Calculations on CuBiP2Se6 (space group P-31c) with r2SCAN+rVV10 yield a quadrupole coupling size (Cu) of 4.39 MHz, a highest NQR line (Cu) of 2.19 MHz, a field gradient Vzz (P) of -0.63 ×10²¹ V/m², a field gradient's asymmetry (P) of 0.00, a field gradient Vzz (Se) of 41.9 ×10²¹ V/m² and a field gradient's asymmetry (Se) of 0.41. With rSCAN, we obtain for MoWHg2N4 (space group P-6m2) a density of states within about 0.2 eV of the Fermi level of 0.404 states/eV per atom. With HSE06, we obtain for V2SnO6 (space group C2/m) a sizes of the largest moments within atomic spheres (V) of 0.75 μB. With r²SCAN, we obtain for the (010) surface plane of CuAu5 (space group Amm2) (slab thickness = 5.7 Å) a density of states within about 0.2 eV of the Fermi level of 0.237 states/eV per atom. With r2SCAN+U, we obtain for KNiGa2(PO4)3·2H2O (space group C2/c) a bulk modulus of 77 GPa. Calculations on a nearest-neighbor C(Si)–O(i) pair in β-Si3N4 with HSE06 (remark: C_Si–O_i(+2) can rearrange into a lower defect; C_Si–O_i can rearrange into a lower defect; the host may rearrange around C_Si–O_i(+2); shallow levels aren't counted) yield a highest stable charge of 2 e. With r²SCAN, we obtain for Sn4La3Sr2 (space group P21/c) a field gradient Vzz (Sr) of 3.42 ×10²¹ V/m², a field gradient's asymmetry (Sr) of 0.14, a quadrupole coupling size (Sr) of 25.2 MHz and a highest NQR line (Sr) of 4.20 MHz. Calculations on Zn7S2Te5 (space group R3m) with r²SCAN (remark: without LO-TO splitting) yield a highest zone-center phonon of 320 cm⁻¹. Calculations on PtBiSe (space group P213) with r²SCAN yield a mean on site force constant (Bi) of 145 N/m, a mean on site force constant (Pt) of 125 N/m and a mean on site force constant (Se) of 100 N/m. With HSE06, we obtain for Bi2Ca5Sb2 (space group Cmce) a computed band gap of 0.00 eV. Calculations on FeCdRb2Cl6 (space group C2/m) with r2SCAN+U+rVV10 yield a volume of 26.2 Å³ per atom. With r²SCAN, we obtain for BiLaSrBaO6 (space group Pc) (at a temperature of 300 K) a frequency below which heat is carried (50%) of 38 cm-1 and a frequency below which heat is carried (90%) of 160 cm-1.